First-principles data

formula	method	remark	result
β-In0.25Ga1.75O3/β-In0.5Ga1.5O3 on β-In0.25Ga1.75O3(−201)	a dielectric-dependent hybrid with spin–orbit coupling	this method failed a lab check: barrier for holes	valence-band offset (β-In₀.₂₅Ga₁.₇₅O₃ minus β-In₀.₅Ga₁.₅O₃) -0.144 eV
AlAs₀.₀₆₂₅P₀.₆₈₇₅Sb₀.₂₅/Ge interface, pseudomorphic on GaAs(110)	HSE06 with spin–orbit coupling	-	valence-band offset (AlAs₀.₀₆₂₅P₀.₆₈₇₅Sb₀.₂₅ minus Ge) -1.064 eV; theoretical energy gap of AlAs₀.₀₆₂₅P₀.₆₈₇₅Sb₀.₂₅ 1.553 eV; theoretical energy gap of Ge 0.711 eV